DFT results

La4N2Se3 (Pnma) / r2SCAN+rVV10 / shortest La–N distance 2.30 Å / shortest La–Se distance 2.97 Å
PdBa<sub>2</sub>PH (P2<sub>1</sub>/m) / r2SCAN+rVV10 / E<sub>form</sub> -0.92 eV/atom